* Al$_{2}$RhY$_{6}$ (P$\bar{6}$2m, No. 189): r2SCAN meta-GGA magnetic polarization J 0.12 T, spin polarization ratio at the Fermi level 36 %
* NpO$_{6}$Yb$_{2}$ (P4$_{2}$/mnm, No. 136): r2SCAN+U magnetic polarization J 0.092 T
* EuCo2(AsO4)2 (R-3): r2SCAN+U magnetic polarization J 0.073 T, spin polarization ratio at the Fermi level 91 %
* LiCeIn2Br6 (P21/c): r2SCAN+U magnetic polarization J 0.036 T
* C14 Laves phase Fe$_{2}$Ti (P6$_{3}$/mmc, No. 194): r2SCAN meta-GGA magnetic polarization J 1.00 T, spin polarization ratio at the Fermi level -11 %
* Mg$_{2}$NiPd (P4/mmm, No. 123): r2SCAN meta-GGA magnetic polarization J 0.066 T, spin polarization ratio at the Fermi level 11 %
* Al$_{12}$Eu$_{3}$Rh$_{4}$ (P6$_{3}$/mmc, No. 194): r2SCAN meta-GGA magnetic polarization J 0.77 T, spin polarization ratio at the Fermi level 64 %
* Br$_{6}$IrKNa (P312, No. 149): r2SCAN+rVV10 magnetic polarization J 0.041 T, spin polarization ratio at the Fermi level -99 %